Calculated properties

Crystal	Symmetry	Method	Wavelength (dip in reflectance) [nm]	Reflectance (dip in reflectance) [%]
Hf4BiSbAs2	P-6m2	r2SCAN	540	43
Ca6Au5	Immm	r2SCAN	480	31
CeIrO6Ra2	Fm-3m, No. 225	r2SCAN	450	12
MgRhSn2Sr	P4/nmm, No. 129	r2SCAN	400	35
B2 MgPr	-	r2SCAN	400	51
La3SrZn4	P4/mmm, No. 123	r2SCAN	620	58
Ba2Zn7In	P-4m2	r2SCAN	720	62
GaTi2Zr	P4/mmm, No. 123	r2SCAN	390	47
Ba2PdZnAl6	R-3m	r2SCAN	700	52
NbTa8	I4/mmm, No. 139	r2SCAN	560	36
Al4GaPt3Sr2	P-4m2, No. 115	r2SCAN	720	63
Bi2InLa	P4/mmm, No. 123	r²SCAN+rVV10	400	48